Calculated properties

C11b FeAl$_2$ | r²SCAN (remark: without LO-TO splitting) | top zone-centre optical mode: 471 1/cm
B$_3$AlP$_3$As (Amm2), at a pressure of 1.5 GPa | HSE06 (remark: without LO-TO splitting) | top zone-centre optical mode: 733 1/cm
Ga$_4$Al$_3$NAs$_6$ (R3m), lattice fixed to that of Ga$_4$Al$_3$NP$_6$ | GGA-PBEsol (remark: without LO-TO splitting) | top zone-centre optical mode: 621 1/cm
V$_2$S$_5$ (C2/c), lattice fixed to that of Ta$_2$S$_5$ | PET-OMat-S (machine-learned potential) (remark: without LO-TO splitting) | top zone-centre optical mode: 451 1/cm
Ti$_2$RuZn (P4/mmm) | HSE06 (remark: without LO-TO splitting) | top zone-centre optical mode: 320 1/cm
YNiMnZn (R3m) | r²SCAN (remark: without LO-TO splitting) | top zone-centre optical mode: 250 1/cm
BSiPN$_4$ (R3) | MACE-MPA-0 (machine-learned potential) (remark: without LO-TO splitting) | top zone-centre optical mode: 1038 1/cm
B2Co2Tb (I4/mmm, no. 139) | MACE-MPA-0 (machine-learned potential) (remark: not the ground state; without LO-TO splitting) | top zone-centre optical mode: 555 1/cm